First-principles data

We ran r²SCAN on SrAg6Ge2 (P4/mmm) and found that its unit cell volume is 177.7 Å³, its number of atoms in the cell is 9 and its volume per atom is 19.74 Å³.
We ran PET-OMAD-S (machine-learned potential) on AuCu3Sn4 (P2/m) and found that its unit cell volume (8 atoms) is 154.6 Å³.
When MgNiTi2O6 (R3) is calculated with r2SCAN+U, the unit cell volume (hexagonal axes) is 305.7 Å³ and the number of formula units Z is 3.
When ZrIrNiSi2 (I-4m2) is calculated with SevenNet-0 (machine-learned potential), the unit cell volume is 148.7 Å³ and the number of atoms in the cell is 10.